DFT results

formula & space group & case & theory & wire-grid extinction ratio at 248 nm [dB] & wire-grid transmittance at 248 nm [%] \\
\hline
Ga1 Mg1 Pr1 & No. 189 & gap: HSE06, wavelength: 248, period: 100, width: 30, height: 150 & Meep, on PBEsol & 22.3 & 48 \\
Mg1 O6 V2 & No. 2 & - & Meep, on r2SCAN with the gap of HSE06 & 21.9 & 47 \\
Bi2 Ir2 O7 & No. 4 & - & Meep, on r2SCAN & 29.1 & 47 \\